Calculated properties

Within r2SCAN+rVV10, potassium cerium plutonium selenide (K₃Ce₂PuSe₆) [C2/m] is found to have a theoretical band-gap energy of 0.41 eV.

YAgTe2 [P3m1] was studied in HSE, where its theoretical band-gap energy equals 1.72 eV.